DFT results

monoclinic C14H14CdN2O5S2 (#15) / r2SCAN+rVV10 shifted to the HSE06 gap / RI at 589 nm (55° from the c axis): 1.62 / RI at 589 nm (along b): 1.89 / refractive index at 589 nm in a direction 12° from the a axis: 2.00
Ti2GeC MAX phase / HSE06 / Debye temperature θ_D: 640 K; vs lab value: Debye temperature = 625 K (211 MAX phase, calorimetric)
rhombohedral WSb3P6O24 (#146) / r2SCAN+U / effective mass of electrons: 2.60 m_e
monoclinic Mo2V5 (001) surface (#12), top layer Mo, then V / r2SCAN / work function: 3.5 eV